First-principles data

NiPdPt₆ (No. 123) by DFT (r2SCAN) => shortest Ni–Pt bond length 2.70 Å, Pt–Pt nearest-neighbor distance 2.70 Å, shortest Pd–Pt bond length 2.76 Å
ScSbO₃ (No. 160) by DFT (r2SCAN) => bulk modulus K 88 GPa
AuAlS₂ (No. 13) by hybrid DFT (HSE06) => calculated direct band gap 2.204 eV
Co₂WAl₂ (No. 139) by DFT-PBEsol => lowest optical phonon frequency at Γ (imaginary shown as negative) 55.16 1/cm
cubic TaN(100) on TiAlN₂(001) [rock salt (100)] by r2SCAN+rVV10 => work of separation W_sep 1.94 J m-2, closest atomic contact across the interface 2.14 Å, contact potential Vc 1.46 eV
glassy La₀.₂Al₀.₂O₀.₆, As_{Al} center, mean over sites, Fermi level at the valence band's top, against black As and fcc Al by DFT (r2SCAN) (remark: the same calculation in HSE06 failed its lab check; a learned potential made the glass) => formation energy for q = +2 2.19 eV, formation energy for q = +1 4.35 eV, formation energy for q = 0 5.07 eV, formation energy for q = -1 8.45 eV
Sr₄N₂S (No. 63) by r2SCAN + SOC (remark: The undoped crystal's own electrons and holes change the coefficient by 10 μV/K or more up to 10¹⁹ per cm³ at 900 K, and the second set's often at heavier doping and lower temperature too. Those values, of which some even have their sign reversed, hang on the gap, and on giving electrons and holes the same relaxation time. r2SCAN usually makes a gap too narrow. HSE06 gives these bands a gap of 1.32 eV) => undoped Seebeck coefficient at 600 K -495 μV K⁻¹, undoped Seebeck coefficient at 900 K -390 μV K⁻¹
Cu2NiO2 (C2/c) by DFT (r2SCAN) => valence-band separation Ev1 − Ev2 within the VBM spin channel 0.03 eV